Calculated properties

Calculations on Y2SnTe4 (C2/m) with r2SCAN+rVV10 (remark: without LO-TO splitting) yield a highest phonon wavenumber at q = 0 (without LO–TO splitting) of 181 1/cm. Calculations on Zn2NiCu (P4/mmm) with PBEsol yield an ab-plane ρ × λ of 9.062 10⁻¹⁶ Ω m² and an out-of-plane (c-axis) ρλ product of 6.523 10⁻¹⁶ Ω m². With r²SCAN, we obtain for Pt2GaGe (Pmmn) a shortest Pt–Ge bond length of 2.55 Å and a shortest Pt–Ga bond length of 2.60 Å. Calculations on InPO4 (011) (Cmcm) grown on Si3Ge (110) (P-4m2) [diamond structure (100)] with r2SCAN+rVV10 yield a shortest interatomic distance across the interface of 1.73 Å and an interface dipole (ID) of 0.398 eV.